{"compound": "Ca3Cu12RhSn16O48", "space_group": "P1", "method": "DFT-HSE06", "unit cell volume (80 atoms) [Å³]": 897.6}
{"compound": "zirconium(IV) molybdate (ZrMo2O8)", "space_group": "#12", "method": "rVV10", "conventional cell volume (Z = 2) [Å³]": 334.4}
{"compound": "MnCo4Ni4", "space_group": "#139", "method": "DFT-r2SCAN", "unit cell volume (Z = 2) [Å³]": 197.3, "volume per atom [Å³]": 10.96}
{"compound": "YAlN2", "space_group": "#129", "method": "DFT-PBEsol", "cell volume V [Å³]": 94.52, "number of formula units Z": 2, "volume per atom [Å³]": 11.82}
{"compound": "FeB", "space_group": "Pnma", "method": "PET-OMat-S (machine-learned potential)", "unit-cell volume [Å³]": 63.76, "number of atoms in the cell": 8, "volume per atom [Å³]": 7.969}
{"compound": "Sc2Co", "space_group": "I4/mcm", "method": "BEEF-vdW", "unit cell volume [Å³]": 223.9, "number of formula units Z": 4}
{"compound": "Ni5Pt2", "space_group": "#12", "method": "DFT-r2SCAN", "unit cell volume [Å³]": 168.8, "number of atoms in the cell": 14}
{"compound": "Sc2CrMoN5", "space_group": "#2", "method": "DFT-r2SCAN", "volume of the unit cell (72 atoms) [Å³]": 815.8}